Calculated properties

Q: What does r2SCAN give for trigonal MnO2 (space group P-31m, #162)?
A: The cell volume V is 80.55 Å³ and the number of formula units Z is 3.

Q: What does r²SCAN+D3(BJ) give for monoclinic Na2AgAl3O6 (space group C2/c, #15)?
A: The unit cell volume is 465.3 Å³ and the number of atoms in the cell is 48.

Task: estimate the r2SCAN result for hexagonal NbAu2 (space group P6/mmm, #191).
Answer: unit cell volume (3 atoms) 51.60 Å³

Q: What does r2SCAN give for orthorhombic Ba2CaIr4 (space group Immm, #71)?
A: The volume of the unit cell is 382.5 Å³ and the number of atoms in the cell is 14.

Task: estimate the r²SCAN+rVV10 result for trigonal Gd2CBr2 (space group P-3m1, #164).
Answer: cell volume (5 atoms) 122.0 Å³

Task: estimate the rigid-ion Morse (force field) result for rhombohedral Mg2GeO4 (space group R-3, #148).
Answer: conventional cell volume (hexagonal axes, 126 atoms) 1710 Å³

Task: estimate the HSE06 result for NdTa2O5N (space group Pnma).
Answer: cell volume (Z = 4) 458.3 Å³

Q: What does LDA give for cubic MnSi (space group F-43m, #216)?
A: The volume of the conventional unit cell (Z = 4) is 143.4 Å³.